Computed values

YMg₂Rh₄Sn (R3̄m, rhombohedral), 119Sn Mössbauer resonance by r2SCAN → Sn Mössbauer isomer shift with respect to CaSnO₃ or SnO₂ 1.29 mm/s, Mössbauer quadrupole splitting of tin 0.30 mm/s, EFG Vzz (Sn) -3.58 ×10²¹ V/m², EFG asymmetry parameter η at the Sn site 0.00
ScRuPdSn (F4̄3m, cubic), 119Sn Mössbauer resonance by r2SCAN → Sn Mössbauer isomer shift with respect to CaSnO₃ or SnO₂ 1.32 mm/s, Mössbauer quadrupole splitting of tin 0.00 mm/s
Tl₂Mn₂SnS₆ (C2/m, monoclinic), 119Sn Mössbauer resonance by r2SCAN → Sn Mössbauer isomer shift with respect to CaSnO₃ or SnO₂ 1.18 mm/s, Mössbauer quadrupole splitting of tin 0.31 mm/s, EFG Vzz (Sn) -3.68 ×10²¹ V/m², EFG asymmetry parameter η at the Sn site 0.33
simple hexagonal Sn, 119Sn Mössbauer resonance by r2SCAN → Sn Mössbauer isomer shift with respect to CaSnO₃ or SnO₂ 2.56 mm/s, Mössbauer quadrupole splitting of tin 0.69 mm/s, EFG Vzz (Sn) -8.27 ×10²¹ V/m², EFG asymmetry parameter η at the Sn site 0.00